Computed values

At the r2SCAN meta-GGA level, YbAuZn (Pnma) shows a volume of the conventional unit cell of 244.1 Å³ and a number of atoms in the cell of 12.

At the GGA-PBEsol level, Ta (Fm-3m) shows a volume of the conventional unit cell of 72.66 Å³ and a number of atoms in the cell of 4.

According to r2SCAN meta-GGA, Cu5In (C2/m) has a volume of the conventional unit cell of 156.8 Å³ and a number of formula units Z of 2.

At the vdW-DF-cx level, AgHg2GaO4 (I-42m) (remark: doubtful: it relaxed to a cell whose proportions differ from the given one's by over 8%) shows a volume of the conventional unit cell (16 atoms) of 245.5 Å³ and a volume per atom of 15.34 Å³.

According to HSE06 hybrid DFT, Sn5C4O (R-3m) has a volume of the conventional unit cell (hexagonal axes) of 414.1 Å³ and a number of formula units Z of 3.

At the r2SCAN meta-GGA level, YPtGe (Imm2) shows a volume of the conventional unit cell (Z = 4) of 234.1 Å³.

At the r²SCAN+rVV10 level, Ru2P2Se (Cmc21) shows a volume of the conventional unit cell of 312.0 Å³ and a number of formula units Z of 4.

At the AM05 level, Al4NPAs2 (I-42m) shows a volume of the conventional unit cell of 296.6 Å³, a number of formula units Z of 2 and a volume per atom of 18.54 Å³.